DFT results

With r2SCAN, we obtain for TiNiPd3 (C2/m, no. 12) a unit cell volume (20 atoms) of 281.2 Å³.
Calculations on Hf3ZrNi4Sn4 (P-43m, no. 215) with LDA yield a unit cell volume of 215.7 Å³ and a number of atoms in the cell of 12.
Calculations on PZT 60/40 (Pb5Zr3Ti2O15) (Cm, no. 8) with r2SCAN yield a unit cell volume (50 atoms) of 692.5 Å³.
Calculations on SnB2O3F2 (P31m, no. 157) with PBE yield a unit cell volume (8 atoms) of 89.60 Å³ and a volume per atom of 11.20 Å³.
With r2SCAN, we obtain for BaTh5P6 (P-3m1, no. 164) a unit cell volume (Z = 1) of 320.3 Å³ and a volume per atom of 26.69 Å³.
Calculations on BaCaTaNbO6 (F-43m, no. 216) with r2SCAN yield a unit cell volume of 531.4 Å³ and a number of formula units Z of 4.
Calculations on SrAuSb (P63/mmc, no. 194) with HISS yield a unit cell volume (Z = 2) of 168.7 Å³.
With PET-OMat-S (machine-learned potential), we obtain for HgGaTe2 (R-3m) a unit cell volume (hexagonal axes) of 331.1 Å³, a number of atoms in the cell of 12 and a volume per atom of 27.59 Å³.
Calculations on Cs2Na2HgSb2 (R-3m, no. 166) with HSE06 yield a unit cell volume (hexagonal axes, 21 atoms) of 961.0 Å³.
With vdW-DF-cx, we obtain for YScGe (P4/nmm) a unit cell volume of 135.1 Å³ and a number of atoms in the cell of 6.
Calculations on YTeSe (Cmcm, no. 63) with r²SCAN+rVV10 yield a unit cell volume (Z = 4) of 367.8 Å³ and a volume per atom of 30.65 Å³.
With WC, we obtain for Ti4RuRh (P4/mmm, no. 123) a unit cell volume of 89.78 Å³ and a number of atoms in the cell of 6.
Calculations on TlSrMoF6 (P-31c, no. 163) with r²SCAN+U yield a unit cell volume of 349.6 Å³ and a number of atoms in the cell of 18.
With r2SCAN, we obtain for vanadium hemicarbide (V2C) (P-3m1, no. 164) a unit cell volume of 32.34 Å³, a number of formula units Z of 1 and a volume per atom of 10.78 Å³.
Calculations on CaPt2Si (I4/mcm, no. 140) with r2SCAN yield a unit cell volume of 293.0 Å³, a number of formula units Z of 4 and a volume per atom of 18.31 Å³.
With r2SCAN, we obtain for CSi11 (Pmm2) a unit cell volume (12 atoms) of 218.6 Å³.
With r2SCAN, we obtain for Sr3AlP3 (Pnma, no. 62) a unit cell volume of 740.0 Å³, a number of formula units Z of 4 and a volume per atom of 26.43 Å³.
With optB86b-vdW, we obtain for dilithium tetraborate (Li2B4O7) (I41cd, no. 110) a unit cell volume (104 atoms) of 925.6 Å³ and a volume per atom of 8.900 Å³.
With MACE-MPA-0 (machine-learned potential), we obtain for HfTiAu2Cu2In2 (I-4, no. 82) a unit cell volume of 575.1 Å³, a number of formula units Z of 4 and a volume per atom of 17.97 Å³.
Calculations on MgNiO2 (R-3m, no. 166) with MACE-MPA-0 (machine-learned potential) yield a unit cell volume (hexagonal axes, Z = 3) of 116.3 Å³.
Calculations on nickeline (nickel monoarsenide) with TPSS yield a unit cell volume (4 atoms) of 56.69 Å³ and a volume per atom of 14.17 Å³.
With r2SCAN, we obtain for ScVO4 (P2/c) a unit cell volume (Z = 2) of 122.4 Å³.
With PET-OMat-S (machine-learned potential), we obtain for Sc5Sb4Te (I4/m, no. 87) a unit cell volume of 510.8 Å³ and a number of atoms in the cell of 20.
Calculations on LaB2C2 (P4/mbm, no. 127) with r2SCAN yield a unit cell volume of 116.2 Å³ and a number of atoms in the cell of 10.
Calculations on In3Ga3P5As (P3m1, no. 156) with GFN1-xTB (tight binding) yield a unit cell volume (Z = 1) of 292.5 Å³.
Calculations on strontium oxyorthosilicate (Sr3SiO5) (P4/ncc, no. 130) with PBEsol yield a unit cell volume of 515.5 Å³ and a number of formula units Z of 4.
With HSE06, we obtain for NbRu2Cu (P4/mmm, no. 123) a unit cell volume (4 atoms) of 55.38 Å³.
With HSE06, we obtain for copper(I) orthovanadate (Cu3VO4) (C2/c, no. 15) a unit cell volume (Z = 4) of 394.2 Å³ and a volume per atom of 12.32 Å³.
With r2SCAN, we obtain for Ti2Co3Al2 (R3m) a unit cell volume (hexagonal axes, Z = 3) of 283.4 Å³.
With r2SCAN, we obtain for LaPtAl2 (Cmcm, no. 63) a unit cell volume (16 atoms) of 342.2 Å³.
Calculations on BeCoRhO4 (Pnma, no. 62) with r²SCAN+U yield a unit cell volume of 266.8 Å³ and a number of formula units Z of 4.
Calculations on Ba4Zr2HfTiO12 (I4mm) with rSCAN yield a unit cell volume of 569.1 Å³ and a number of formula units Z of 2.